Computed values

With r²SCAN, we obtain for PdPt2Sn4 (R-3m) a superconducting transition temperature for μ* = 0.10 of 0.42 K and a superconducting transition temperature for μ* = 0.16 of 0.00 K. Calculations on Zr3CN2 (P-3m1) with r²SCAN yield a superconducting transition temperature for μ* = 0.10 of 11 K and a superconducting transition temperature for μ* = 0.16 of 5.3 K. With r²SCAN, we obtain for Ge2Pd2Sr (#139) a superconducting transition temperature for μ* = 0.10 of 4.2 K and a superconducting transition temperature for μ* = 0.16 of 2.4 K.